Calculated properties

compound; space group; method; plasma frequency [eV]; RMS Fermi velocity [×10⁵ m/s]; ρ·λ [×10⁻¹⁶ Ω m²]; plasma frequency along the direction where it is lowest [eV]; largest principal value of ωp [eV]; ρ × λ (best axis) [×10⁻¹⁶ Ω m²]
Ni4UP2; P4_2/mnm; DFT (r2SCAN); 2.32; 1.90; 19.7; 1.88; 3.02; 13.6